Pb2UO5 in C2/c
functional: r2SCAN+rVV10
unit cell volume: 522.6 Å³
number of formula units Z: 4

Cu2AgZn in Fm-3m
functional: PET-OMAD-S (machine-learned potential)
conventional cell volume: 211.7 Å³
number of atoms in the cell: 16

TiSiC2 in P3m1
functional: DFT (PBEsol)
unit-cell volume: 138.5 Å³
number of atoms in the cell: 12
volume per atom: 11.54 Å³

RuRh2Co2 in I4/mmm
functional: MACE-MPA-0 (machine-learned potential)
unit cell volume (Z = 2): 130.4 Å³

Pt3Si in Pm-3m
functional: OFR2
unit cell volume (Z = 1): 57.98 Å³
volume per atom: 14.50 Å³

Ta2NbReSe8 in Pmm2
functional: rev-vdW-DF2
unit-cell volume (Z = 1): 257.7 Å³
volume per atom: 21.47 Å³

Pb2CdSnTe4 in R-3m
functional: hybrid DFT (HSE06)
unit-cell volume (hexagonal axes, 24 atoms): 774.0 Å³

Co4CuSe8 in F-43m
functional: GAM
conventional cell volume (Z = 4): 1055 Å³

wurtzite SiGe in P63mc
functional: DFT-LDA
unit cell volume: 82.28 Å³
number of formula units Z: 2

TaRh3Si in P2/m
functional: DFT (r2SCAN)
unit cell volume (Z = 4): 281.8 Å³
volume per atom: 14.09 Å³

Mg2GeO2Se2 in Cm
functional: MACE-MPA-0 (machine-learned potential)
unit cell volume (28 atoms): 591.4 Å³
volume per atom: 21.12 Å³

Ti2WPdSi4 in Pm
functional: MACE-MPA-0 (machine-learned potential)
remark: doubtful: it relaxed to a cell whose proportions differ from the given one's by over 8%
unit cell volume: 116.3 Å³
number of atoms in the cell: 8

MgHg2ZnTe4 in I-4
functional: MACE-MPA-0 (machine-learned potential)
unit cell volume: 552.5 Å³
number of atoms in the cell: 16

hcp Au in P63/mmc
functional: EAM (force field)
cell volume V: 34.07 Å³
number of atoms in the cell: 2

ordered Sn0.25Si0.25Ge0.5 in R3m
functional: DFT (r2SCAN)
volume of the unit cell (hexagonal axes): 299.5 Å³
number of atoms in the cell: 12

AgAlSiSe4 in I-4
functional: PET-OMAD-S (machine-learned potential)
cell volume V: 331.9 Å³
number of formula units Z: 2
volume per atom: 23.71 Å³